We ran SCAN+rVV10 on Co1 Ni1 P2 Sr1 in C2 (remark: doubtful: it includes the strain energy of another functional's geometry) and found that its ΔH_f is -0.85 eV per atom.
When Pb2O3 in P21/c (at 600 K) is calculated with r2SCAN, the third-order anharmonic force in classically sampled thermal configurations as a percent of the harmonic force is 25, the % of heat-carrying phonon scattering from 4ph processes is 16 and the coherences' conductivity κ_C as a percentage of total lattice thermal conductivity is 41.